Computed values

Compound	Space group	Theory	Remark	Result
tetragonal H₄Li₂Pd	I4/mmm	HSE	-	computed lowest direct bandgap 3.35 eV; computed band gap with SOC 2.35 eV
trigonal InLaO₆Te	P312	r²SCAN	-	computed lowest direct bandgap 3.69 eV; computed band gap with SOC 3.59 eV
monoclinic BaK₂S₄Th	P2/m	HSE	-	computed lowest direct bandgap 3.20 eV; computed band gap with SOC 3.17 eV; computed smallest direct gap including spin–orbit coupling (SOC) 3.17 eV
monoclinic Br₈Ca₂CdSr	P2/m	HSE	-	computed lowest direct bandgap 4.45 eV; computed band gap with SOC 4.31 eV; computed smallest direct gap including spin–orbit coupling (SOC) 4.31 eV
monoclinic CsGeS₄Tb	P2₁	HSE	4f levels left out	computed lowest direct bandgap 3.61 eV
LiGd2FeO6	R-3	r2SCAN+U	-	computed lowest direct bandgap 1.92 eV
cubic Ba₂O₆PaY	Fm3̄m	HSE	-	computed lowest direct bandgap 5.56 eV; computed band gap with SOC 5.22 eV
rhombohedral K₂O₁₁Ta₄	R3̄c	r2SCANh	-	computed lowest direct bandgap 4.87 eV; computed band gap with SOC 4.58 eV; density ρ 7.76 g cm⁻³; energy relative to the most stable decomposition products -17 meV atom⁻¹
tetragonal GaO₆Sr₂Ta	I4/m	HSE	-	computed lowest direct bandgap 5.69 eV
orthorhombic F₆Ga₂Mn	Pnma	HSE	-	computed lowest direct bandgap 5.18 eV; computed band gap with SOC 5.18 eV
tetragonal CaO₁₂P₄Tl₂	I4̄	HSE	-	computed lowest direct bandgap 5.87 eV; computed band gap with SOC 5.17 eV; computed smallest direct gap including spin–orbit coupling (SOC) 5.47 eV
cubic AlBaF₆	Fm3̄m	r²SCAN	-	computed lowest direct bandgap 0.14 eV